Within r2SCAN+rVV10, marcasite-type CuSe₂ (010) on tetragonal TaO₂ (100) is found to have a work of separation of 1.34 J/m², a shortest distance across of 2.35 Å and a contact potential of 0.46 eV.

tetragonal W₅Si₃ (110) on tetragonal NbTe₄ (110) was studied in r2SCAN+rVV10, where its work of separation equals 1.95 J/m², its shortest distance across equals 2.53 Å and its contact potential equals 0.764 eV.

Within r2SCAN+rVV10, a bilayer of YCBr is found to have a work of separation of 0.226 J/m², a shear stiffness of 10.6 GPa/nm and a gap between the layers' outermost nuclei of 3.156 Å.

anti-Ruddlesden–Popper Ca₄Bi₂O (001) on cubic GaN (110) was studied in r2SCAN+rVV10, where its work of separation equals 1.55 J/m², its shortest distance across equals 2.32 Å and its interface dipole equals -0.54 eV.

Within r2SCAN+rVV10, cubic LiCl (100) on rhombohedral RhF₃ (011̄2) is found to have a work of separation of 1.16 J/m², a shortest distance across of 1.93 Å and an interface dipole of -0.971 eV.

Within r2SCAN+rVV10, Pt(111) on ZnO(10−10) (wurtzite structure) (remark: this method failed a lab check: a work of adhesion's change between two substrates) is found to have a work of separation of 1.65 J/m², a work of adhesion (at most twice the metal's surface energy) of 1.65 J/m² and a contact angle of 102 degrees.

fcc Pt (111) on hexagonal perovskite Ba₅Ta₄O₁₅ (0001) was studied in r2SCAN+rVV10 (remark: this method failed a lab check: work of separation), where its work of separation equals 0.793 J/m².

cubic YN (100) on hexagonal InGaO₃ (0001), coincidence cell 2 was studied in r2SCAN+rVV10, where its work of separation equals 1.29 J/m², its shortest distance across equals 1.97 Å and its interface dipole equals -1.05 eV.